First-principles data

At the r²SCAN level, trigonal Ni2RhSb6 (P-31m, No. 162) (remark: metallic, and in good metals electrons carry most of the heat) shows a bulk over shear modulus of 1.58, a longitudinal sound speed of 4.82 km/s, a transverse sound speed of 2.82 km/s, a mean sound speed of 3.13 km/s, a Debye temperature of 335 K and a minimum lattice thermal conductivity of 0.75 W/(m K).
At the r2SCAN+U+rVV10 level, KTl2MnBr6 (P-1) shows an electron density of states mass of 2.3 m_e, an effective density of conduction states at 300 K of 8.5e+19 per cm³, a distance to the next conduction band of its spin of 3.56 eV, a distance to the conduction bottom of the other spin of 2.86 eV, a hole mass of 2.5 m_e and a hole density of states mass of 2.2 m_e.
At the OFR2 level, epsilon-CoSi shows a net magnetic moment of 0.00 μB/atom.
At the r2SCAN+rVV10 with HSE06 band edges level, a F dopant on a Te site (FTe) in hexagonal Se4Te2W3 (P-6m2, No. 187) shows a transition level above valence band (+1/0) of 1.04 eV and a transition level below conduction band (+1/0) of 0.05 eV.
At the strained cells' stresses (r2SCAN) level, monoclinic AgAu2CuSi2Te8Zn2 (P2, No. 3) shows a longitudinal modulus, as AMSET was given it of 82 GPa.
At the rVV10 level, triclinic C9H3BCl4F2N2 (P-1, No. 2) (3 GPa) (remark: doubtful) shows a hole mass (harmonic mean over directions) of 2.068 m_e.
According to r²SCAN, RbLiHfS3 (Cmcm) (at 600 K) has a median speed (heat carriers along the best direction) of 2.0 km/s and a median lifetime (heat carriers along the best direction) of 3.7 ps.
At the r2SCAN+rVV10 level, tetragonal Ta2Se(001)/tetragonal La2O2Te(101) (remark: this method failed a lab check: work of separation) shows a work of separation of 0.501 J/m².
At the PET-OMat-S (machine-learned potential) level, cubic PdPtTi6 (Pm-3, No. 200) (biaxial ε∥ = +0.75%, (110) plane) shows an energy relative to the unstrained cell of 1.042 meV/atom and a mean in-plane stress, positive in tension of 1.422 GPa.
According to r2SCAN+U, a neutral O vacancy (Vac_O) in pyrochlore Lu2O7V2 (48f position, fractional coordinates 0.42, 0.12, 0.12, oxygen-rich environment) has a change of net moment of 2 μB.
At the r²SCAN level, orthorhombic CuInS2 (Pna2_1, No. 33) (evaluated at temperature T = 300 K) shows a lattice thermal conductivity (a) of 7.6 W/(m K), a lattice thermal conductivity (b) of 7.7 W/(m K) and a lattice thermal conductivity (c) of 9.1 W/(m K). Experimentally, CuInS2 (chalcopyrite, I-42d) has a thermal conductivity of 3.7 W/(m K).
At the r2SCAN+U level, monoclinic Cr4F11O (C2, No. 5) shows an isochoric specific heat at 298 K of 0.726 J/(g K).
At the r2SCAN+rVV10 level, P4/nmm ZrSiSe(001) on P21/m MoTe2(001) shows a work of separation of 0.29 J/m², a shortest distance across of 3.53 Å and a contact potential of 0.20 eV.
At the r²SCAN level, the (112) surface of tetragonal F4SrZn (I4_1/a, No. 88) (F termination above 2 F) shows a surface energy of 0.58 J/m2.
At the r2SCAN+U level, a neutral O vacancy in Cr3(PO4)2 (P21/c) (site 4e at 0.22 0.67 0.82, O-rich) shows a change of net moment of 0.0 μB.
According to r²SCAN, Sc4CuAu2Zn (R-3m) has a states at the Fermi level of 0.60 per eV per atom.